DFT results

Task: estimate the r2SCAN+SOC result for Ti4TaAl5 (P2/m).
Answer: cell volume V (10 atoms) 161.4 Å³ and volume per atom 16.14 Å³

Task: estimate the r²SCAN result for La3Pt3As4 (I-43d).
Answer: cell volume V (Z = 4) 904.0 Å³